[PBEsol + spin-orbit coupling] BiPtSe in No. 198: unscreened plasma frequency = 3.3 eV, vF,rms = 0.44 ×10⁶ m/s, ω_log = 10 meV, λ-weighted rms phonon frequency √⟨ω²⟩ = 13 meV, electron-phonon coupling constant λ times mean square phonon energy = 85 meV², phonon energy at 50% of the integrated e-ph coupling strength λ = 8.6 meV
[PBEsol + spin-orbit coupling] Hf3N in No. 182: unscreened plasma frequency = 2.1 eV, vF,rms = 0.31 ×10⁶ m/s, ω_log = 15 meV, λ-weighted rms phonon frequency √⟨ω²⟩ = 25 meV, electron-phonon coupling constant λ times mean square phonon energy = 120 meV², phonon energy at 50% of the integrated e-ph coupling strength λ = 15 meV
[r2SCAN] PtAg7 in No. 225: unscreened plasma frequency = 6.4 eV, vF,rms = 1.14 ×10⁶ m/s, ω_log = 12 meV, λ-weighted rms phonon frequency √⟨ω²⟩ = 14 meV, electron-phonon coupling constant λ times mean square phonon energy = 18 meV², phonon energy at 50% of the integrated e-ph coupling strength λ = 13 meV
[r2SCAN] ErIr3B2 in No. 191: unscreened plasma frequency = 4.4 eV, vF,rms = 0.57 ×10⁶ m/s, ω_log = 9.2 meV, λ-weighted rms phonon frequency √⟨ω²⟩ = 20 meV, electron-phonon coupling constant λ times mean square phonon energy = 450 meV², phonon energy at 50% of the integrated e-ph coupling strength λ = 7.2 meV
[r2SCAN] Mg17Al12 in No. 217: unscreened plasma frequency = 4.6 eV, vF,rms = 0.70 ×10⁶ m/s, ω_log = 21 meV, λ-weighted rms phonon frequency √⟨ω²⟩ = 25 meV, electron-phonon coupling constant λ times mean square phonon energy = 190 meV², phonon energy at 50% of the integrated e-ph coupling strength λ = 24 meV
[r2SCAN] NiRhAs in No. 129: unscreened plasma frequency = 3.3 eV, vF,rms = 0.64 ×10⁶ m/s, ω_log = 15 meV, λ-weighted rms phonon frequency √⟨ω²⟩ = 18 meV, electron-phonon coupling constant λ times mean square phonon energy = 41 meV², phonon energy at 50% of the integrated e-ph coupling strength λ = 14 meV
[r2SCAN] BaRu2P2 in No. 139: unscreened plasma frequency = 3.3 eV, vF,rms = 0.51 ×10⁶ m/s, ω_log = 18 meV, λ-weighted rms phonon frequency √⟨ω²⟩ = 26 meV, electron-phonon coupling constant λ times mean square phonon energy = 160 meV², phonon energy at 50% of the integrated e-ph coupling strength λ = 16 meV
[r2SCAN] Y2RuAl4Ge2 in No. 139: unscreened plasma frequency = 3.4 eV, vF,rms = 0.48 ×10⁶ m/s, DOS at EF summed over both spin channels = 0.36 per eV per atom, electron-phonon coupling parameter λep = 0.40, electron–phonon transport coupling constant λtr = 0.39, energy below which phonons contribute 50% of the transport coupling constant λtr = 21 meV
[r2SCAN] CuAgAu2 in No. 123: unscreened plasma frequency = 8.5 eV, vF,rms = 1.28 ×10⁶ m/s, DOS at EF summed over both spin channels = 0.27 per eV per atom, electron-phonon coupling parameter λep = 0.19, electron–phonon transport coupling constant λtr = 0.18, energy below which phonons contribute 50% of the transport coupling constant λtr = 9.8 meV
[PBEsol + spin-orbit coupling] HfTa2C3 in No. 71: unscreened plasma frequency = 6.7 eV, vF,rms = 0.83 ×10⁶ m/s, DOS at EF summed over both spin channels = 0.28 per eV per atom, electron-phonon coupling parameter λep = 0.59, electron–phonon transport coupling constant λtr = 0.73, energy below which phonons contribute 50% of the transport coupling constant λtr = 19 meV
[r2SCAN] Mg4AuIn2 in No. 139: unscreened plasma frequency = 6.9 eV, vF,rms = 1.17 ×10⁶ m/s, ω_log = 12 meV, λ-weighted rms phonon frequency √⟨ω²⟩ = 16 meV, electron-phonon coupling constant λ times mean square phonon energy = 90 meV², phonon energy at 50% of the integrated e-ph coupling strength λ = 10 meV
[r2SCAN] Ti4NbC4 in No. 87: plasma frequency along the a axis = 3.9 eV, c-axis plasma frequency = 3.2 eV